[HSE] (100)-oriented tetragonal ScTi2PtN surface (I4/mcm, tetragonal), d_slab = 5.7 Å: WF = 2.95 eV
[r²SCAN] CoPd5Si3 (Amm2), (140) surface: γ_surf = 1.51 J m⁻²
[r²SCAN] monoclinic Sc6AgIn3 (P21/m, monoclinic): average Bader volume of Sc = 14.3 Å3, average Bader volume of Ag = 33.8 Å3, average Bader volume of In = 34.8 Å3
[GGA-PBEsol] tetragonal ZrNi2Cu (P4/mmm, tetragonal): frequency of the lowest Γ-point optical mode (negative values denote imaginary frequencies) = 130.1 cm-1
[PBEsol on HSE06 bands + spin-orbit coupling] rhombohedral Ga2O3 (gallia) (R3m, rhombohedral), -1.5% isotropic strain within the (0001) plane: isotropically averaged electron mobility μe at 300 K = 165.1 cm2/V·s, average electron mobility μe parallel to the strain plane at 300 K = 174.9 cm2/V·s, out-of-plane electron mobility at 300 K under in-plane strain = 145.4 cm2/V·s; vs measured: Ga2O3 (β, C2/m): electron mobility 152 cm²/(V s) (single crystal, 298 K, Hall mobility, n-type, highest reported for bulk crystals)
[PBEsol+D3(BJ)] tetragonal CO2 (carbon dioxide) (P42/mnm, tetragonal), pressure: 2 GPa (remark: doubtful): hole effective mass (harmonic mean over directions) = 2.340 m0
[r2SCAN+rVV10] TiO2(101) [I41/amd]/trigonal GeO2(10-10) interface: shortest interatomic distance across the interface = 1.76 Å
[r²SCAN] GdPtSb (F-43m): TN = 9.4 K, mean-field transition temperature TMF = 13 K, Curie-Weiss temperature θCW = -31 K, energy width of the spin-wave spectrum = 1.5 meV, maximum spin-wave velocity = 0.85 km/s, lowest magnon velocity = 0.66 km/s
[MACE-MPA-0 (machine-learned potential)] tetragonal MoV4 (I4/m, tetragonal), keeping the MoFe4 lattice: frequency of the lowest Γ-point optical mode (negative values denote imaginary frequencies) = 212.1 cm-1
[r²SCAN] orthorhombic SrLu2O4 (strontium lutetium oxide) (Cmcm, orthorhombic): average on-site IFC (Sr) = 136 N/m, average on-site IFC (Lu) = 247 N/m, average on-site IFC (O) = 154 N/m
[r2SCAN with HSE06 band edges] triclinic NaPr(SeO4)2 (P-1, triclinic), vacancy on the Pr sublattice (VPr): number of unpaired spins in the +3 charge state (4f electrons not counted) = 0.00, number of unpaired spins in the +1 charge state (4f electrons not counted) = 0.00, number of unpaired spins in the 0 charge state (4f electrons not counted) = 1, number of unpaired spins in the -2 charge state (4f electrons not counted) = 1, number of unpaired spins in the -3 charge state (4f electrons not counted) = 0.00
[r²SCAN] Y2Ni2In (P4/mbm): ε2^inter(3 eV) = 11, ε2^inter(5 eV) = 6.5
[r2SCAN+rVV10 with HSE06 band edges] Fddd Sc2Te3(001) on Pmn21 Ag3PS4(100): band offset VBM(Sc2Te3) − VBM(Ag3PS4) = 2.34 eV, band offset CBM(Sc2Te3) − CBM(Ag3PS4) = 0.377 eV
[the study of a defect (r2SCAN, along one configuration coordinate)] monoclinic SnV4O12 (C2, monoclinic), substitutional Cr impurity at the vanadium site (Cr_V): FWHM of the defect emission band at 300 K = 0.69 eV, Huang–Rhys parameter S of the defect center = 9.4
[HSE] Bi2SnS4 (R-3m): calculated band gap Eg = 1.03 eV; vs measured: Bi2SnS4 (hexagonal): band gap 0.54 eV
[r²SCAN] (01-12)-oriented trigonal CaGaGeH surface (P3m1, trigonal) (remark: may be polar): γ_surf = 0.87 J m⁻²
[r2SCAN+rVV10] orthorhombic NaLiCaBr4 (Imma, orthorhombic): Li quadrupolar coupling constant CQ (absolute value) = 0.038 MHz, highest Li NQR frequency = 0.021 MHz, zz component of the Ca electric-field-gradient tensor in its principal axis system = -0.96 ×10²¹ V/m², ηQ(Ca) = 0.10, Ca quadrupolar coupling constant CQ (absolute value) = 0.947 MHz, highest Ca NQR frequency = 0.203 MHz
[r2SCAN+rVV10] amorphous Ge25Sb38Te37 (at.%) (remark: a learned potential made the glass; this method failed its lab check; its conductivities tend to be low): Allen–Feldman κ at 600 K = 0.159 W m-1 K-1
[r2SCAN with HSE06 band edges] orthorhombic Ba4AgAuO6 (Cmcm, orthorhombic), vacancy on the Au sublattice (VAu): trap level Et − Ev (+2/+1) = 0.28 eV, trap depth Ec − Et (+2/+1) = 2.78 eV, trap level Et − Ev (+1/0) = 0.44 eV, trap depth Ec − Et (+1/0) = 2.62 eV, trap level Et − Ev (0/−1) = 0.96 eV, trap depth Ec − Et (0/−1) = 2.10 eV
[PBEsol+DMFT] hexagonal TiWN2 (P-6m2, hexagonal): largest long-lived d-shell local moment in the paramagnetic state = 0.055 Bohr magnetons, maximum equal-time d-shell moment = 1.442 Bohr magnetons, QP mass enhancement = 1.058
[r2SCAN with HSE06 band edges] monoclinic LiCuCO3 (P21/c, monoclinic), Cu-on-Li antisite (CuLi): unpaired electron count at charge +1 = 1, unpaired electron count at charge 0 = 0.00, unpaired electron count at charge -2 = 0.00
[r2SCAN and r2SCAN+rVV10] monoclinic NaCl·2H2O (P21/c, monoclinic): highest polar longitudinal optical phonon frequency = 3690 cm-1
[r²SCAN] tetragonal Mn2FeNiN (P4/mmm, tetragonal): incompressibility = 169 GPa
[G0W0+BSE] cubic Mg6ZrS8 (Fm-3m, cubic): binding energy of the lowest zero-momentum exciton = 0.508 eV, photon energy of the first optically allowed exciton resonance = 3.308 eV, n(589 nm) with excitonic effects = 2.449